{"formula": "Co2Zn2Ge", "sg": "P4/mbm", "xc": "r2SCAN meta-GGA", "ΔE_hull [meV atom⁻¹]": 134, "energy of cohesion [eV atom⁻¹]": 3.20, "electronic DOS g(E_F) [per eV per atom]": 0.64, "Sommerfeld parameter γ from the bare DOS at E_F [mJ/(mol K²)]": 7.50, "ρ_calc [g/cm3]": 8.08}
{"formula": "Zn₃Au₂Sr₃", "sg": "Cmcm", "xc": "r2SCAN meta-GGA", "ΔE_hull [meV atom⁻¹]": 22, "energy of cohesion [eV atom⁻¹]": 2.60, "electronic DOS g(E_F) [per eV per atom]": 0.62, "Sommerfeld parameter γ from the bare DOS at E_F [mJ/(mol K²)]": 11.76, "ρ_calc [g/cm3]": 6.63, "spin-orbit-corrected formation energy per atom [eV atom⁻¹]": -0.524}
{"formula": "Pt₂MoTi", "sg": "P4/mmm", "xc": "r2SCAN meta-GGA", "ΔE_hull [meV atom⁻¹]": 88, "energy of cohesion [eV atom⁻¹]": 6.07, "electronic DOS g(E_F) [per eV per atom]": 0.52, "Sommerfeld parameter γ from the bare DOS at E_F [mJ/(mol K²)]": 4.88, "ρ_calc [g/cm3]": 14.66, "spin-orbit-corrected formation energy per atom [eV atom⁻¹]": -0.648}
{"formula": "(100)-oriented BiNiTe surface", "sg": "Pmn2₁", "case": "11.9 Å thick film", "xc": "PBEsol+DMFT", "γ [mJ/(mol K²)]": 6.096}
{"formula": "NiLi₂Br₅", "sg": "Cm", "xc": "PBEsol+DMFT", "γ [mJ/(mol K²)]": 7.888}
{"formula": "Zn₁₂Au₆Rh", "sg": "R-3m", "xc": "r2SCAN meta-GGA", "ΔE_hull [meV atom⁻¹]": 91, "energy of cohesion [eV atom⁻¹]": 2.45, "electronic DOS g(E_F) [per eV per atom]": 0.19, "Sommerfeld parameter γ from the bare DOS at E_F [mJ/(mol K²)]": 8.6, "ρ_calc [g/cm3]": 11.21, "spin-orbit-corrected formation energy per atom [eV atom⁻¹]": -0.163}
{"formula": "X2-Sc2SiO5", "sg": "C2/c", "xc": "r2SCAN, quasi-harmonic to first order, at constant pressure, with the electrons' part, if any", "heat capacity at constant pressure at 300 K (r2SCAN) [J/(mol K)]": 139.2}
{"formula": "Ir3PtGe6", "sg": "R3", "xc": "r2SCAN meta-GGA", "ΔE_hull [meV atom⁻¹]": 93, "energy of cohesion [eV atom⁻¹]": 5.28, "electronic DOS g(E_F) [per eV per atom]": 0.46, "Sommerfeld parameter γ from the bare DOS at E_F [mJ/(mol K²)]": 10.9, "ρ_calc [g/cm3]": 10.98, "spin-orbit-corrected formation energy per atom [eV atom⁻¹]": -0.238}